When NaBaZrSbO6 in P4/nmm, tetragonal (elements: metals) is calculated with r2SCAN, the formation energy E_f of the most favorable swap defect between two different elements is 0.13 eV.

When Cs2Zn3S4 in Ibam, orthorhombic is calculated with r2SCAN+rVV10, the B/G is 1.73, the longitudinal wave speed c_L is 3.82 km/s, the transverse speed of sound is 2.18 km/s, the Debye sound velocity v_D is 2.42 km/s, the Debye temperature (Θ_D) is 247 K and the κ_L,min is 0.53 W m⁻¹ K⁻¹.